1. Ra2Ca2Bi2O in I4/mmm: r2SCAN+rVV10 average volume per atom 33 Å³ per atom
2. K$_2$Au$_2$TiTe$_4$ in C222: HSE06 theoretical minimum direct band gap 1.54 eV
3. MgNiCm$_2$O$_6$ in R-3: r2SCAN+U average electron effective mass 2.20 m_e
4. BaUPO$_2$ in Cmcm: r2SCAN first-neighbor distance r(U–O) 1.92 Å, first-neighbor distance r(Ba–O) 2.79 Å, first-neighbor distance r(U–P) 2.91 Å
5. SrMg$_{11}$Pt(110) surface in C2/m: r2SCAN surface formation energy 0.7 J/m²
6. R-3m KPrS2(0001) on P63mc ZnS(10-10) [4H polytype]: r2SCAN+rVV10 with HSE06 band edges (remark: 4f levels left out) valence band offset (KPrS$_2$ relative to ZnS) 3.01 eV, conduction band offset (KPrS$_2$ relative to ZnS) 2.64 eV
7. BePt17O36 in P-3m1: optB86b-vdW formation enthalpy -0.6 eV/atom
8. Ag3Zn2Ga2 in C2/m: r2SCAN electronic DOS at the Fermi energy 0.29 per eV per atom
9. InP: r2SCAN hydrogenic donor ionization energy E$_D$ 6.5 meV, donor Bohr radius 86.8 Å, static relative permittivity ε$_r$ screening a point charge 12.7
10. Ba2Si3O8 in P21, (100) surface: r2SCAN surface formation energy 0.8 J/m²
11. La$_2$RhCuC in P4/mmm, same cell size and shape as La$_2$RhAuC: r2SCAN nearest-neighbor distance averaged over all atoms 2.507 Å, average of the 8 shortest interatomic distances from the Cu site 3.305 Å
12. CePtSi in I4$_1$md: HSE06 average DOS within approximately ±0.2 eV of the Fermi level 0.789 states/eV per atom
13. PuB$_2$ in P6/mmm: r2SCAN formation enthalpy -0.5 eV/atom
14. amorphous Fe–Si–B alloy (80 at.% Fe, 7 at.% Si and 13 at.% B): r2SCAN (remark: a learned potential made the glass) harmonic c$_V$ at 100 K 0.234 J/(g K), harmonic c$_V$ at 150 K 0.335 J/(g K), harmonic c$_V$ at 200 K 0.394 J/(g K), harmonic c$_V$ at 250 K 0.431 J/(g K), harmonic c$_V$ at 300 K 0.454 J/(g K), harmonic c$_V$ at 400 K 0.480 J/(g K)
15. Ti$_3$C$_2$N(010) surface in Immm, t$_{film}$ = 4.3 Å: PBEsol average DOS within approximately ±0.2 eV of the Fermi level 0.329 states/eV per atom
16. Ca5V3O12F in P63/m: HSE06 theoretical minimum direct band gap 5.58 eV, theoretical band-gap energy (incl. SOC) 5.55 eV
17. Ru6ZnSi5 in Immm: r2SCAN ħω_p (intraband, unscreened) 6.01 eV, smallest principal value of unscreened ħω_p 5.67 eV, lowest plasmon energy 23.73 eV, total solar absorptance of an opaque surface 46 %, visible light transmission (VLT) through a 10 nm film 38 %, bandwidth of hyperbolic dispersion 0.00 eV
18. NiPdPt$_2$ in R-3m: r2SCAN formation enthalpy -0.1 eV/atom
19. BaPO$_3$F in P2$_1$/c: r2SCAN + spin-orbit coupling valence-band spin-splitting energy 0.00 meV, k-linear spin-splitting coefficient of the valence band 0.00 eV Å, spin splitting Δ$_{CB}$ 0.00 meV, k-linear conduction-band spin-splitting coefficient 0.00 eV Å
20. Ta3N5 in Cmcm, +0.75% biaxial strain in the (010) plane: PET-OMAD-S (machine-learned potential) E$_{strained}$ − E$_{unstrained}$ 1.975 meV/atom, average of the two in-plane principal stresses (tension taken as positive) 3.200 GPa
21. Pt$_6$Zn$_3$Ga in P2$_1$/m: r2SCAN mean net atomic charge of Pt from Bader analysis -0.50 e, mean net atomic charge of Zn from Bader analysis 0.68 e, mean net atomic charge of Ga from Bader analysis 0.95 e
22. MgSiAsP in Cc, point defect V$_{\mathrm{Mg}}$, at the allowed chemical potentials that minimize its formation energy: r2SCAN with HSE06 band edges (remark: further charges may be stable) E$_{form}$ at the VBM (q = +2) 2.24 eV, E$_{form}$ at the VBM (q = 0) 2.84 eV, E$_{form}$ at the VBM (q = -1) 3.09 eV, E$_{form}$ at the VBM (q = -2) 4.08 eV
23. Sc$_4$FeAu$_3$ in P4/mmm: r2SCAN Curie temperature 567 K, mean-field critical temperature 1080 K, Curie–Weiss temperature 1080 K
24. K$_2$Zn(NH$_2$)$_4$(100) surface in P-1, top layer 3 H (out of 4 H), then a half-occupied layer of N, N, H (out of 4 H) and Zn: r2SCAN occupied surface-state energy referenced to the valence band top 0.20 eV, isotropic surface stress f (tensile positive) 0.1 N/m
25. TiIr in Cmcm, 193Ir Mössbauer spectrum: r2SCAN δ(Ir) relative to metallic Ir 1.26 mm/s
26. orthorhombic Gd$_2$TiO$_5$: r2SCAN (remark: without scattering by spins) lattice contribution to the thermal conductivity along a at 300 K (Boltzmann transport, r2SCAN functional) 5.25 W/m-K, b-axis lattice thermal conductivity at 300 K from the Boltzmann transport equation with r2SCAN 9.37 W/m-K, c-axis κ$_{lat}$ at 300 K from first-principles Boltzmann transport (r²SCAN) 5.51 W/m-K, isotropic average of the lattice thermal conductivity tensor at 300 K without isotopic disorder (phonon Boltzmann equation, r2SCAN meta-GGA) 6.76 W/m-K, largest eigenvalue of κ$_{lat}$ (r2SCAN, phonon BTE, T = 300 K) 9.37 W/m-K
27. TaRuAs in F-43m: HSE06 theoretical minimum direct band gap 1.75 eV, theoretical band-gap energy (incl. SOC) 1.32 eV, theoretical SOC-corrected minimum direct gap 1.70 eV
28. Al$_2$MoO$_6$ in P4$_2$/mnm, point defect V$_{\mathrm{Al}}$: r2SCAN with HSE06 band edges (+/2−) CTL above the VBM 0.68 eV, (+/2−) CTL below the CBM 1.53 eV, (2−/3−) CTL above the VBM 0.73 eV, (2−/3−) CTL below the CBM 1.48 eV
29. ThGa2 in I41/amd: r2SCAN imaginary part of the interband dielectric function at 3 eV 16, imaginary part of the interband dielectric function at 5 eV 9.4
30. Ca2NiCu3Ga4 in P-4m2: r2SCAN average Bader volume of Ca 13.7 Å3, average Bader volume of Ni 16.7 Å3, average Bader volume of Cu 17.7 Å3, average Bader volume of Ga 18.6 Å3
31. C$_5$H$_4$CuO$_4$ in P4$_1$2$_1$2: r2SCAN+rVV10 average Bader volume of Cu 11.3 Å3, average Bader volume of H 5.4 Å3, average Bader volume of C 7.6 Å3, average Bader volume of O 14.7 Å3
32. Ca$_8$Y$_7$Bi$_8$ZrSe$_{32}$ in C2/m: r2SCAN net spin moment 0.0 Bohr magnetons per atom